First-principles data

Within r2SCAN, LuMn2Si2 in I4/mmm is found to have a CIELAB lightness L* of 75, a color coordinate a* of 3, a colour coordinate b* of 1 and a chroma in the CIE L*a*b* colour space of 3.
An O_{N} center (next to 6 Zr) in tetragonal ordered Hf₀.₂₅Zr₀.₇₅N in P4/mmm (1 in every 16 substituted) was studied in r2SCAN, where its substitutional energy equals -1.36 eV.